Calculated properties

* Na2CdCl2Br2 in I4/mmm: SOGGA unit cell volume (14 atoms) 393.4 Å³
* intermetallic Mg2HfIn in C2/m: HSE12s unit cell volume 169.6 Å³, number of atoms in the cell 8, volume per atom 21.20 Å³
* Cs2GeF2Cl4 in I4/mmm: DFT (LDA) unit cell volume (Z = 2) 440.2 Å³, volume per atom 24.45 Å³
* Rb2Cu2SeS in P-6m2: r2SCAN+rVV10 unit cell volume 145.2 Å³, number of formula units Z 1, volume per atom 24.20 Å³
* Ga4Te3Se in P3m1: PBE+D3(BJ) unit cell volume 228.9 Å³, number of atoms in the cell 8, volume per atom 28.61 Å³
* Sr2AsBr in R-3m: DFT (LDA) unit cell volume (hexagonal axes) 363.7 Å³, number of atoms in the cell 12
* IrSeI in F-43m: HSE06+D3 unit cell volume 1221 Å³, number of formula units Z 16
* rock-salt rubidium chloride in Fm-3m: PBE+D4 unit cell volume (8 atoms) 296.3 Å³
* CaCd2C3N6 in C2/m: MACE-MPA-0 (machine-learned potential) unit cell volume (Z = 2) 340.0 Å³
* Nb4GaC3 in P63/mmc: DFT-r2SCAN unit cell volume 206.1 Å³, number of formula units Z 2, volume per atom 12.88 Å³
* TiRh2Al5 in Cm: DFT-r2SCAN unit cell volume 237.1 Å³, number of formula units Z 2, volume per atom 14.82 Å³
* Mg4SeTe3 in Pmn2_1: TPSSh unit cell volume (16 atoms) 512.1 Å³
* Mn2FeCoHfZrSi4 in P2: DFT-HSE06 (remark: doubtful) unit cell volume 147.9 Å³, number of formula units Z 1
* NaCaBiCl6 in Imm2: r2SCAN+rVV10 unit cell volume (18 atoms) 449.8 Å³
* zinc-blende tin carbide: DFT-r2SCAN unit cell volume (Z = 4) 128.9 Å³
* K2MgSiO4 in Pca2_1: DFT-HSE06 unit cell volume (Z = 8) 940.8 Å³